DFT results

crystal, symmetry, functional, remark, result
tetragonal MnCu4C2S2, P-42m, r2SCAN+rVV10, -, largest atomic magnetic moment 3.94 μB; μ_0M 0.00 T; Fermi-level spin polarization magnitude 0.00 %; ferromagnetic stabilization energy relative to the lowest competing magnetic order -20 meV per magnetic atom
V(AsO4)F, P212121, r2SCAN+U+rVV10, -, largest atomic magnetic moment 0.77 μB; μ_0M 0.12 T; ferromagnetic stabilization energy relative to the lowest competing magnetic order 1 meV per magnetic atom
tetragonal Cr5CoGa3, I4mm, r2SCAN meta-GGA, the magnetic order is undecided, largest atomic magnetic moment 2.93 μB; μ_0M 0.00 T; Fermi-level spin polarization magnitude 0.00 %